Computed values

TiV8Mo3 (space group P3m1) by DFT (r2SCAN) => DOS at E_F 0.56 per eV per atom
C12H26Cl2N2O4Pd (space group P-1) by r2SCAN+rVV10 => E_form -0.32 eV/atom
SrC2O4·H2O (space group P-1) by DFT (r2SCAN) (remark: has imaginary modes) => electronic part of the relative permittivity (ε_el) 2.37, n 1.54, birefringence 0.159, optical reflectivity at photon energies below E_g 0.045, α_el 9.19 Å³ per formula unit, highest infrared-active longitudinal optical mode frequency 3807 1/cm
Sr4V4O11 (space group Pm) by r2SCAN+U => Curie–Weiss temperature 135 K
RbLaCdO3 (space group P2_1/m) by DFT (r2SCAN) => closest Cd–O contact distance 2.08 Å, closest La–O contact distance 2.38 Å, closest Rb–O contact distance 2.76 Å
AgInSe2 (110)/tetragonal GeO2 (100) by r2SCAN+rVV10 => separation work 0.52 J m⁻², d_min (film–substrate) 2.20 Å, interface dipole -0.77 eV
BaSrIrNiO6 (space group F-43m) by PBEsol+SOC => calculated electronic band gap 0.00 eV
LaAg2GeSi (space group I4mm) by DFT (r2SCAN) => unscreened Drude plasma energy 4.24 eV, unscreened plasma energy (minimum over polarisation directions) 4.05 eV, energy of the lowest plasmon mode 13.13 eV, absorptance averaged over the solar spectrum in the opaque limit 48 %, visible light transmittance of a 10 nm film 29 %, hyperbolic spectral bandwidth Δ(ħω) 0.00 eV
Ce5PrN6 (space group C2/m) by DFT (r2SCAN) => mean Ce Bader volume 18.1 Å³, mean Pr Bader volume 18.7 Å³, mean N Bader volume 14.9 Å³
ZnV2O6 (space group P-31m) by DFT (r2SCAN) => conduction-band density-of-states effective mass 8.0 m0, N_C (300 K) 5.7e+20 cm^-3, spacing of the two lowest CBs 0.01 eV, hole mass 1.3 m0, m_dh* 7.5 m0, N_v at 300 K 5.2e+20 cm^-3
a-SiN1.333, Fe_Si defect, mean over sites by hybrid DFT (HSE06) (remark: this method missed its lab check in oxides; a learned potential made the glass; only 1 of 6 sites gave a value) => -1 → 0 charge transition level above the valence band top, atoms fixed in the relaxed structure of charge state -1 0.23 eV, E_C − E_t, vertical transition -1 → 0 3.95 eV, -2 → -3 charge transition level above the valence band top, atoms fixed in the relaxed structure of charge state -2 4.24 eV, E_C − E_t, vertical transition -2 → -3 -0.14 eV
Tl3Mg2F7 (space group I4/mmm) by DFT (r2SCAN) => electron mass m* in the basal (ab) plane 0.53 m0, effective electron mass in the c direction 3.4 m0
Ni3Cu (space group R-3m) by DFT (r2SCAN) => bulk modulus 204 GPa
TiW7 (space group R-3m) by DFT (r2SCAN) => EFG tensor eigenvalue V_zz for Ti 1.21 ×10²¹ V/m², η of the EFG at Ti 0.00, Ti quadrupolar coupling constant C_Q (absolute value) 7.24 MHz, position of the highest-frequency peak in the titanium NQR spectrum 1.55 MHz
Sc6IrO12 (11-20) (space group R-3), top layer Sc, then O by DFT (r2SCAN) => E_SS − E_V (filled surface states) 0.18 eV, directionally averaged tensile surface stress 0.4 N/m
Cd4Pd6SnPb (space group C2/m) by rev-vdW-DF2 => mean density of states in a window of roughly ±0.4 eV centred on E_F 0.397 states/eV per atom
Ce2C2Cl (space group C2/c) by DFT (r2SCAN) => intraband plasma frequency 0.77 eV, root-mean-square Fermi velocity 0.98 ×10⁵ m/s, resistivity–mean free path product (ρλ) 99.9 ×10⁻¹⁶ Ω m², minimum unscreened plasma frequency 0.22 eV, largest intraband plasma frequency 1.06 eV, ρλ along the most favorable axis 60.5 ×10⁻¹⁶ Ω m²
Y4Pt3Ga (space group Pmm2), -1% biaxial strain in the (001) plane by r2SCAN+SOC => mean density of states in a window of roughly ±0.2 eV centred on E_F 0.665 states/eV per atom
Cs2OsO2F4 (space group C2/m) by SevenNet-l3i5 (machine-learned potential) => lowest Γ-point phonon frequency excluding acoustic modes (imaginary reported as negative) 46.25 1/cm
C40H24S2 (space group P-1) by r2SCAN+rVV10 => conduction-band density-of-states effective mass 2.2 m0, N_C (300 K) 7.9e+19 cm^-3, spacing of the two lowest CBs 1.71 eV, hole mass 1.9 m0, m_dh* 5.6 m0, N_v at 300 K 3.3e+20 cm^-3
Sr2RhAgC (space group P4/mmm) by DFT (r2SCAN) => C_abs/V of a small sphere in water (400–700 nm) 25 μm²/μm³, C_abs/V of a small sphere in water (700–1350 nm) 6.6 μm²/μm³
CaPuO2I (space group P2_1/m) by hybrid DFT (HSE06) => calculated electronic band gap 3.00 eV
Y2NiAu3Ga4 (space group P-4m2) by DFT (r2SCAN) => C11 148 GPa, C12 78.3 GPa, C13 104 GPa, C33 155 GPa, C44 37.1 GPa, C66 31.8 GPa
TmSCl (space group Pmmn) by r2SCAN+rVV10 => effective electron mass in the a direction 0.46 m0, effective electron mass in the c direction 0.83 m0, electron m* (∥ b) 1.5 m0
Ca3Cu3(PO4)4 (space group P2_1/c) by DFT (r2SCAN) => E_hull 0.0 meV/atom, cohesive energy E_c 5.38 eV/atom, crystal density 3.61 g/cm^3
HgZn3Te4 (space group Pmn2_1), Te_i defect by r2SCAN+rVV10 with HSE06 band edges => unpaired-spin count for q = +2 0.00, unpaired-spin count for q = +1 1, unpaired-spin count for q = 0 0.00
HfMnNi6 (space group P4/mmm) by r2SCAN + SOC => spin-only magnetisation 0.71 T
YNi2Al5 (space group I4/mmm) by DFT (r2SCAN) => intraband plasma frequency 5.43 eV, root-mean-square Fermi velocity 7.18 ×10⁵ m/s, resistivity–mean free path product (ρλ) 12.3 ×10⁻¹⁶ Ω m², minimum unscreened plasma frequency 4.42 eV, largest intraband plasma frequency 5.87 eV, ρλ along the most favorable axis 10.5 ×10⁻¹⁶ Ω m²
Li5PS4Cl2 (space group Amm2) by hybrid DFT (HSE06) => calculated electronic band gap 3.87 eV
Pb2Br3Cl (space group C2/m) by r2SCAN+rVV10 => conduction-band density-of-states effective mass 1.1 m0, N_C (300 K) 2.8e+19 cm^-3, spacing of the two lowest CBs 0.18 eV, hole mass 3.5 m0, m_dh* 8.3 m0, N_v at 300 K 6e+20 cm^-3
Ca (100) contact to BaO (100) by r2SCAN+rVV10 with HSE06 band edges (remark: this method failed a lab check: a barrier's change between two metals on one substrate) => electron Schottky barrier 0.0498 eV, hole Schottky barrier 3.18 eV
CsAt2F (space group P4/mmm) by hybrid DFT (HSE06) => calculated smallest direct gap 1.67 eV, calculated band-gap energy (incl. SOC) 0.99 eV, calculated smallest same-k valence-to-conduction gap with SOC 0.99 eV